Crystal	Space group	Functional	Bare plasma frequency ω_pl [eV]	v_F,rms [×10⁵ m/s]	ρλ [×10⁻¹⁶ Ω m²]	Minimum plasma frequency [eV]	Maximum Drude plasma frequency [eV]	Figure of merit ρλ along the optimal transport axis [×10⁻¹⁶ Ω m²]
Dy2 Ni12 P7	P-6	r2SCAN meta-GGA	1.89	1.86	28.8	1.19	2.82	14.2
Cu1 Ge4 Hf4	C2/m	r2SCAN meta-GGA	3.25	4.39	21.8	2.89	3.55	18.2
Ba2ZnGeN	P21/m	r2SCAN+rVV10	2.29	4.01	46.3	0.61	3.83	18.5
Mn1 Nb2 V3	P6₃/mmc	r2SCAN meta-GGA	2.72	2.91	20.4	2.59	2.96	18.3
As1 Bi1 C2 Ti4	P-6m2	r2SCAN meta-GGA	3.84	4.07	14.1	1.94	4.50	10.4
Pt5 Rh1 Se12	C2/m	r2SCAN+rVV10	1.88	3.77	54.4	1.33	2.11	43.7
Ga1 Ge5 Mg1 Mn6	Cm	r2SCAN meta-GGA	1.84	2.47	38.8	1.63	2.17	28.3
Cu1 Mg8 Zn4	I4/m	r2SCAN meta-GGA	6.41	9.31	11.9	6.37	6.49	11.7